Calculations on Cs4CuAuAs2 in C2/m with r²SCAN+rVV10 yield a theoretical smallest direct gap including spin–orbit coupling (SOC) of 1.16 eV.